Calculated properties

diffusion Monte Carlo on cohesion (with LDA's fixed nodes, against r2SCAN+rVV10) gives Al2SiS (I-42d) a DMC correction to E_coh of -0.14 eV/atom.

diffusion Monte Carlo on cohesion (with LDA's fixed nodes, against r2SCAN) gives tetragonal BaSr3SbAsO (I4mm) a DMC correction to E_coh of -0.13 eV/atom.